Calculated properties

- jeppeite (K2Ti6O13), (20-1) facet, terminated by K (out of KO) over O, O (out of KO) and Ti, from the bulk band edges: DFT-r2SCAN CBM depth below vacuum 1.88 eV